Compound  Space group  Theory  Remark  Result
NiFe  R-3m, rhombohedral  DFT-PBEsol  -  volume of the conventional unit cell (hexagonal axes, 6 atoms) 64.69 Å³
vacancy-ordered double perovskite cesium hafnium iodide  -  DFT-PBE  doubtful  volume of the conventional unit cell 1732 Å³; number of atoms in the cell 36; volume per atom 48.12 Å³
Hf7ZrO4  Cm, monoclinic  SevenNet-0 (machine-learned potential)  -  volume of the conventional unit cell 376.6 Å³; number of formula units Z 2
Pd2InAl  Fm-3m, cubic  TPSS  -  volume of the conventional unit cell (16 atoms) 255.6 Å³
KLuHf2Se6  Amm2  DFT-PBE  -  volume of the conventional unit cell 577.5 Å³; number of formula units Z 2
TaNbO5  I4mm, tetragonal  DFT-PBEsol  -  volume of the conventional unit cell 263.4 Å³; number of atoms in the cell 14; volume per atom 18.81 Å³
Ga5P4As  I-4m2, tetragonal  rSCAN  -  volume of the conventional unit cell 414.3 Å³; number of formula units Z 2; volume per atom 20.72 Å³
K2Ba2Pt  P3m1  r²SCAN+rVV10  -  volume of the conventional unit cell (10 atoms) 549.4 Å³; volume per atom 54.94 Å³